DFT results

Compound; Symmetry; Method; Result
CoRuF₆; R3̄, #148; r2SCAN+U; "electrons per atom (filled shells, Co 3d) 7.1; band centre from the valence band top (filled shells, Co 3d) -3.12 eV; electrons per atom (filled shells, Ru 4d) 5.6; band centre from the valence band top (filled shells, Ru 4d) -3.94 eV; electrons per atom (filled shells, F 2p) 5.6; band centre from the valence band top (filled shells, F 2p) -5.03 eV"
BaPtCuAl5; Imm2; r2SCAN meta-GGA; "electrons per atom (filled shells, Al 3p) 2.3; band centre from the Fermi level (filled shells, Al 3p) -3.44 eV"